DFT results

crystal, space group, theory, result
SiMoN2, P4/mmm, PET-OMAD-S (machine-learned potential), unit cell volume (4 atoms) 38.25 Å³
Au2Cu2SnSb, R3m, DFT (LDA), "unit cell volume (hexagonal axes, Z = 3) 347.4 Å³"
Y4SnBi2, I-42d, r²SCAN+rVV10, unit cell volume (Z = 4) 810.9 Å³
CsLiZnS2, I-4m2, DFT-PBEsol, unit cell volume (Z = 2) 222.5 Å³; volume per atom 22.25 Å³
CsK2LaCl6, R3, r²SCAN+rVV10, "unit cell volume (hexagonal axes, 30 atoms) 1085 Å³; volume per atom 36.16 Å³"
SnNi3S4, P-43m, DFT-r2SCAN, unit cell volume 138.6 Å³; number of formula units Z 1
ScHfTi2N4, R3m, DFT-r2SCAN, unit cell volume (hexagonal axes) 251.3 Å³; number of formula units Z 3
HfTi3O8, C2/m, PET-MAD-S 1.6 (machine-learned potential), unit cell volume (24 atoms) 262.2 Å³
Na3CaYS4, P-43m, DFT-PBEsol, unit cell volume (9 atoms) 240.3 Å³; volume per atom 26.70 Å³
Ruddlesden-Popper Ba2ZrO4, I4/mmm, WC, unit cell volume (14 atoms) 233.9 Å³
Co2Al3Sn, Fd-3m, DFT-PBE, unit cell volume (Z = 16) 1439 Å³; volume per atom 14.99 Å³
Zr2Co2Li, Immm, DFT-PBEsol, unit cell volume 151.3 Å³; number of formula units Z 2; volume per atom 15.13 Å³